Computed values

| crystal | space group | functional | result |
|---|---|---|---|
| Y3CuAu2 | P-3m1 | PET-OMAD-S (machine-learned potential) | unit cell volume (Z = 1) 130.1 Å³ |
| VPd | P4/mmm | PET-OMat-S (machine-learned potential) | conventional cell volume 28.35 Å³; number of atoms in the cell 2; volume per atom 14.17 Å³ |
| Sr3CaN2I2 | Cm | r²SCAN | conventional cell volume (16 atoms) 416.0 Å³ |
| Pb2TeSe | R-3m | r2SCAN+rVV10 | volume of the unit cell (hexagonal axes) 377.4 Å³; number of atoms in the cell 12; volume per atom 31.45 Å³ |
| TiZr2N3 | P-3m1 | optB88-vdW | cell volume V 68.34 Å³; number of formula units Z 1 |
| HfNb4Mo | Amm2 | r²SCAN | volume of the unit cell (Z = 2) 218.4 Å³; volume per atom 18.20 Å³ |
| MgSiNi3 | Pm-3m | revTPSS | unit cell volume 72.72 Å³; number of formula units Z 1 |
| CdO | P42/mnm | MACE-MPA-0 (machine-learned potential) | unit-cell volume (Z = 4) 143.0 Å³; volume per atom 17.88 Å³ |
| NaScS2 | P-3m1 | OFR2 | volume of the conventional unit cell (4 atoms) 79.34 Å³; volume per atom 19.83 Å³ |
| Ta2V3Si | P63/mmc | PET-OMat-S (machine-learned potential) | unit cell volume (12 atoms) 177.1 Å³ |
| C18H18CuN8O16 | P-1 | r2SCAN+rVV10 | conventional cell volume (Z = 1) 585.0 Å³; volume per atom 9.590 Å³ |
| SrCaHfZrO6 | F-43m | GGA-PBEsol | unit cell volume 550.7 Å³; number of atoms in the cell 40; volume per atom 13.77 Å³ |